Simulation summary

## Sn₃SbO₄F₃ (R3, no. 146)
GGA-PBEsol results
minimum optical phonon frequency ω_min at the Γ point (imaginary modes negative): 50.76 cm⁻¹
average electronic part of the relative permittivity: 4.539
polarization-averaged long-wavelength refractive index: 2.131
refractive index difference n_e − n_o: 0.213

## FrRb3I4 (Cmmm)
GGA-PBEsol results
remark: without LO-TO splitting
top zone-centre optical mode: 80 cm⁻¹